epsilon-InSe (P-6m2), at 300 K / r2SCAN+rVV10 / ω at 50% κ_ph accumulation 40 cm^-1 / ω at 90% κ_ph accumulation 75 cm^-1
ilmenite-type MnGeO3 (R-3), at 300 K / r2SCAN+U / ω at 50% κ_ph accumulation 78 cm^-1 / ω at 90% κ_ph accumulation 195 cm^-1
tetragonal CuBe2GaSe4 (I-42m), at 300 K / r2SCAN / ω at 50% κ_ph accumulation 49 cm^-1 / ω at 90% κ_ph accumulation 128 cm^-1
tetragonal ZrWO4 (I4_1/amd), at 300 K / r2SCAN+U / ω at 50% κ_ph accumulation 100 cm^-1 / ω at 90% κ_ph accumulation 389 cm^-1
orthorhombic Ga2SiO4F2 (Pnma), at 600 K / r2SCAN / ω at 50% κ_ph accumulation 70 cm^-1 / ω at 90% κ_ph accumulation 149 cm^-1
tetragonal CuGaGeS4 (I-4), at 600 K / r2SCAN / ω at 50% κ_ph accumulation 48 cm^-1 / ω at 90% κ_ph accumulation 75 cm^-1
monoclinic Mn2PtSe6 (C2/m), at 300 K / r2SCAN+rVV10 / ω at 50% κ_ph accumulation 51 cm^-1 / ω at 90% κ_ph accumulation 103 cm^-1
monoclinic Ag2MgF8 (P2_1/c), at 600 K / r2SCAN / ω at 50% κ_ph accumulation 43 cm^-1 / ω at 90% κ_ph accumulation 191 cm^-1
rhombohedral La2CoGaO6 (R-3), at 300 K / r2SCAN+U / ω at 50% κ_ph accumulation 87 cm^-1 / ω at 90% κ_ph accumulation 332 cm^-1
CsEuSiS4 (P212121), at 600 K / r2SCAN+rVV10 / ω at 50% κ_ph accumulation 30 cm^-1 / ω at 90% κ_ph accumulation 58 cm^-1
monoclinic CaNiRuO6 (C2), at 300 K / r2SCAN+U / ω at 50% κ_ph accumulation 70 cm^-1 / ω at 90% κ_ph accumulation 166 cm^-1
trigonal Sr3Ga3Ge2TaO14 (P321), at 300 K / r2SCAN / ω at 50% κ_ph accumulation 50 cm^-1 / ω at 90% κ_ph accumulation 232 cm^-1
monoclinic CoMnSc2O6 (P2_1/c), at 600 K / r2SCAN+U / ω at 50% κ_ph accumulation 80 cm^-1 / ω at 90% κ_ph accumulation 373 cm^-1
orthorhombic BaLaON (Pca2_1), at 600 K / r2SCAN / ω at 50% κ_ph accumulation 48 cm^-1 / ω at 90% κ_ph accumulation 115 cm^-1
rhombohedral Ni2FeRhO6 (R3), at 300 K / r2SCAN+U / ω at 50% κ_ph accumulation 85 cm^-1 / ω at 90% κ_ph accumulation 194 cm^-1
tetragonal FeTiSbO6 (P4_2nm), at 600 K / r2SCAN+U / ω at 50% κ_ph accumulation 87 cm^-1 / ω at 90% κ_ph accumulation 254 cm^-1
YTeF (P4/nmm), at 300 K / r2SCAN+rVV10 / ω at 50% κ_ph accumulation 66 cm^-1 / ω at 90% κ_ph accumulation 151 cm^-1
monoclinic MgMn2WO6 (P2_1/c), at 300 K / r2SCAN+U / ω at 50% κ_ph accumulation 59 cm^-1 / ω at 90% κ_ph accumulation 267 cm^-1
trigonal Yb3P6O6N8 (P-3), at 600 K / r2SCAN / ω at 50% κ_ph accumulation 383 cm^-1 / ω at 90% κ_ph accumulation 736 cm^-1
HfZrO4 (P-1), at 300 K / r2SCAN / ω at 50% κ_ph accumulation 79 cm^-1 / ω at 90% κ_ph accumulation 274 cm^-1
trigonal BaMnAsO6 (P312), at 300 K / r2SCAN+U / ω at 50% κ_ph accumulation 60 cm^-1 / ω at 90% κ_ph accumulation 158 cm^-1
tetragonal SrMn2AsP (I4mm), at 600 K / r2SCAN / ω at 50% κ_ph accumulation 58 cm^-1 / ω at 90% κ_ph accumulation 161 cm^-1
orthorhombic Na2ZnSn2S6 (Fdd2), at 300 K / r2SCAN+rVV10 / ω at 50% κ_ph accumulation 29 cm^-1 / ω at 90% κ_ph accumulation 143 cm^-1
tetragonal ScNbSi2O8 (I-4m2), at 300 K / r2SCAN / ω at 50% κ_ph accumulation 115 cm^-1 / ω at 90% κ_ph accumulation 283 cm^-1
monoclinic LaV3O9 (P2_1/m), at 300 K / r2SCAN / ω at 50% κ_ph accumulation 59 cm^-1 / ω at 90% κ_ph accumulation 378 cm^-1
orthorhombic Lu2TiO5 (Pnma), at 300 K / r2SCAN / ω at 50% κ_ph accumulation 51 cm^-1 / ω at 90% κ_ph accumulation 146 cm^-1
orthorhombic CoTeO3 (Pnma), at 300 K / r2SCAN+U / ω at 50% κ_ph accumulation 58 cm^-1 / ω at 90% κ_ph accumulation 221 cm^-1
rhombohedral PbBi2CdO6 (R3), at 300 K / r2SCAN / ω at 50% κ_ph accumulation 38 cm^-1 / ω at 90% κ_ph accumulation 122 cm^-1
monoclinic Al2Se3 (Cc), at 600 K / r2SCAN / ω at 50% κ_ph accumulation 36 cm^-1 / ω at 90% κ_ph accumulation 109 cm^-1
monoclinic ZnSnSbAs (Cc), at 600 K / r2SCAN+rVV10 / ω at 50% κ_ph accumulation 32 cm^-1 / ω at 90% κ_ph accumulation 86 cm^-1
LiUO2(BO3) (P21/c), at 600 K / r2SCAN / ω at 50% κ_ph accumulation 45 cm^-1 / ω at 90% κ_ph accumulation 202 cm^-1
monoclinic Hf2TiNi2Rh2As4 (Pm), at 300 K / r2SCAN / ω at 50% κ_ph accumulation 47 cm^-1 / ω at 90% κ_ph accumulation 88 cm^-1